First-principles data

[r²SCAN] CoNiGa8 (P4/mmm, #123): net magnetic moment = 0.00 μB/formula unit
[r2SCAN+rVV10] VMoTeSe3 (P3m1): net magnetic moment = 1.01 μB/formula unit
[r²SCAN] KMgNiF7 (P-1, #2): net magnetic moment = 0.00 μB/formula unit
[r²SCAN] Sc6IrGe2 (P-62m, #189): net magnetic moment = 1.62 μB/formula unit